First-principles data

Q: What does MS2 give for NiSi3P4 (I-42m, tetragonal) ((001) biaxial strain, ε = -1%)?
A: The computed bandgap is 0.55 eV.